Computed values

crystal	space group	system	functional	remark	specific surface energy [J m-2]
Y4ThN5	I4/mmm	(112) surface	DFT-r2SCAN	-	1.30
nickel digermanide	Cmce	(110) slab, Ge-terminated, with Ni beneath	DFT-r2SCAN	-	0.83
iridium tungsten oxide Ir₂WO₆	Pbcn	(130) slab	DFT-r2SCAN	-	1.35
V7W2Mo2	C2/m	(001) surface, 11.4 Å film	DFT-PBEsol	-	3.20
monoclinic strontium metaniobate	-	(012) slab	DFT-r2SCAN	-	0.84
La6In2B	Fm-3m	(111) surface	DFT-r2SCAN	-	0.67
Nb5AlSb2	I4/mcm	(100) surface	r2SCAN+rVV10	-	2.04
skutterudite Ge₃Ir₂Se₃	-	(101̄1) slab	r2SCAN+rVV10	may be polar	1.20